Computed values

Q: What does HSE give for BaLaCuTeSeS (Pnma, No. 62)?
A: The computed band gap Eg is 1.56 eV.

Q: What does r2SCAN+rVV10 give for Cs6H5Br (C2/m, No. 12)?
A: The computed band gap Eg is 3.15 eV.

Task: estimate the r2SCANh result for Zn2HfSnW2O12 (P21212, No. 18).
Answer: computed band gap Eg 4.51 eV

Q: What does HSE give for TiSbSe3 (Pnma, No. 62)?
A: The computed band gap Eg is 0.92 eV.

Q: What does HSE give for C21H15F2NO (P21, No. 4)?
A: The computed band gap Eg is 3.93 eV.

Q: What does r2SCAN+rVV10 give for Ca12Bi4N3Se (Im-3m, No. 229)?
A: The computed band gap Eg is 0.00 eV.

Task: estimate the an optimally tuned hybrid with spin-orbit coupling result for AgCd2BS4 (Pmn21, No. 31).
Answer: computed band gap Eg 3.04 eV

Task: estimate the r²SCAN result for Ba3SrNb2O9 (P63/mmc) (+2% biaxial strain in the (0001) plane).
Answer: computed band gap Eg 3.80 eV

Task: estimate the r²SCAN result for GaZrF5 (gallium zirconium fluoride) (P21/c, No. 14).
Answer: computed band gap Eg 3.57 eV

Q: What does sX-LDA give for AlB4Sb3As2 (R3m, No. 160)?
A: The computed band gap Eg is 0.00 eV.

Q: What does r²SCAN give for Mn2Pd3Al intermetallic (P4mm, No. 99) (magnetic moments reversed on every other (101) plane)?
A: The computed band gap Eg is 0.00 eV.

Q: What does r2SCAN+rVV10 give for Cs2KUSe4 (cesium potassium uranium selenide) (P2/m, No. 10)?
A: The computed band gap Eg is 0.88 eV.